Compound  Symmetry  Theory  Result
TiWC  R3m  MACE-MPA-0 (machine-learned potential)  volume of the unit cell (hexagonal axes, Z = 3) 113.9 Å³
TaCo5  C2/m  r2SCAN+rVV10  cell volume V (12 atoms) 139.5 Å³; volume per atom 11.63 Å³
TaFe2Co  F-43m  r2SCAN meta-GGA  unit cell volume 206.9 Å³; number of formula units Z 4
BeZn3S4  P-43m  DFT-LDA  unit cell volume 138.3 Å³; number of atoms in the cell 8
Rb2CN2  C2/m  r2SCAN meta-GGA  unit cell volume (Z = 2) 206.5 Å³
Ca3Mn2Ni7  R-3m  r2SCAN meta-GGA  cell volume V (hexagonal axes) 542.2 Å³; number of atoms in the cell 36
scheelite-type YAsO4  -  r2SCAN meta-GGA  cell volume V (24 atoms) 280.8 Å³; volume per atom 11.70 Å³
YPaO4  P4/mmm  HSE06 hybrid DFT  unit cell volume (Z = 1) 76.14 Å³